First-principles data

At the RPBE level, BaMg2P2 in I4/mmm (compare: structure) shows a RPBE equilibrium volume of 25.10 Å3/atom and a formation energy computed using the RPBE functional of -0.909 eV/atom.